Computed values

DFT-r2SCAN gives La6RuAg2 (P21/c) a mean Bader charge (La) of 0.78 e, a mean Bader charge (Ru) of -1.67 e and a mean Bader charge (Ag) of -1.51 e.
r2SCAN+rVV10 predicts that tellurobismuthite (bismuth telluride) has a mean linear thermal expansion at 300 K of 13.3 ppm/K, a mean linear thermal expansion from 300 to 1000 K of 13.4 ppm/K, a fully quasi harmonic thermal expansion at 300 K of 15.1 ppm/K, a mean Gruneisen parameter at 300 K of 0.93, a thermal pressure at 300 K of 1.1 MPa/K and a zero point swelling of 0.23 % of volume. Measurements on it find a linear thermal expansion coefficient of 16 10⁻⁶/K (tetradymite, 300 K) and a Grüneisen parameter of 1.6 (average over Brillouin zone).
r2SCAN+rVV10 gives Tl5Br2F3 (C2/m) an electron density of states mass of 1.1 m_e, an effective density of conduction states at 300 K of 3e+19 per cm³, a distance to the next conduction band of 0.39 eV, a hole mass of 1.0 m_e, a hole density of states mass of 2.2 m_e and an effective density of valence states at 300 K of 8e+19 per cm³.
HSE06 + SOC gives holes in spinel Y2ZnS4 a highest power factor over relaxation time (300 K) of 10 ×10¹⁰ W/(m K² s), a highest power factor over relaxation time (600 K) of 31 ×10¹⁰ W/(m K² s) and a highest power factor over relaxation time (900 K) of 50 ×10¹⁰ W/(m K² s).
r2SCAN+rVV10 predicts that 10H-lead(II) iodide has an energy above hull of 0.0 meV/atom, a cohesive energy of 2.74 eV/atom, a density of 6.02 g/cm³ and a formation energy with spin-orbit coupling of -0.645 eV/atom. When PbI2 (P-3m1) is measured, the cohesive energy is 2.02 eV per atom (heats of formation), the density is 6.16 g/cm³ (specific gravity) and the formation enthalpy is -41.77 kcal/mol, or -0.6038 eV/atom (298 K).
r2SCAN+rVV10 with HSE06 band edges predicts that CaCO3 (21-34)/cubic ZnS (110) has a valence offset (film less substrate) of -1.98 eV and a conduction offset (film less substrate) of 1.75 eV.
r2SCAN+rVV10 gives C4H5BK2O7 (P212121) an energy above hull of 106 meV/atom, a cohesive energy of 5.02 eV/atom and a density of 1.99 g/cm³.
r2SCAN+rVV10 predicts that Ba2ZnBi5 (I4mm) has an interband ε2 (0.5 eV) of 76, an interband ε2 (0.75 eV) of 58, an interband ε2 (1 eV) of 49, an interband ε2 (1.25 eV) of 32, an interband ε2 (1.5 eV) of 23 and an interband ε2 (2 eV) of 11.
r2SCAN shifted to the HSE06 gap gives Rb3Ca2PaO6 (C2/m) an onset of direct absorption at 1 per μm of 5.40 eV, a computed onset above band gap of 0.10 eV, an onset of direct absorption at 10 per μm of 6.27 eV, a direct absorption at 589 nm of 0.00 per μm and an efficiency of an ideal solar cell 0.5 μm thick by direct absorption of 0.0 %.
r2SCAN+rVV10 with HSE06 band edges gives a silicon dopant on an aluminum site (SiAl) in AgMg2AlTe4 (I-42m) a zero phonon line (hole capture at charge 0) of 1.68 eV, a relaxation energy (hole capture at charge 0) of 0.32 eV, a mean phonon energy (hole capture at charge 0) of 21 meV, a lower bound on the Huang Rhys factor (hole capture at charge 0) of 15.7, a classical barrier to nonradiative capture (hole capture at charge 0) of 1.44 eV and an emission peak if radiative (hole capture at charge 0) of 1.36 eV.
DFT-r2SCAN predicts that ScZr4S8 (R-3m) has a states at the Fermi level per eV per atom of its element (Sc 3d) of 0.50, a states at the Fermi level per eV per atom of its element (Zr 4d) of 0.73 and a states at the Fermi level per eV per atom of its element (S 3p) of 0.092.
r2SCAN+U and HSE06 predicts that MgNiPdF6 (P42nm) has a highest polar longitudinal frequency of 555 cm-1.
DFT-r2SCAN predicts that Ti57Ta26Zr17 glass (remark: a learned potential made the glass) has a density of 8.016 g/cm³, a mean coordination of 12.247, a mean bond length of 2.969 Å and a formation energy of 0.155 eV/atom.
DFT-HSE06 gives the carbon-sulfur pair (C_i–S_Si) in silicon (remark: S_Si–C_i can rearrange into a lower defect) a binding energy (positive if they attract) (Fermi level at the valence band's top) of 1.14 eV.
DFT-r2SCAN gives Ta2WCo9 (P4/mmm) a mean interband ε2 from 800 to 2500 nm of 29.
DFT-r2SCAN gives Tl2TaF7 (C2/c) an energy above hull of 10 meV/atom, a cohesive energy of 4.79 eV/atom, a density of 7.06 g/cm³ and a formation energy with spin-orbit coupling of -2.920 eV/atom.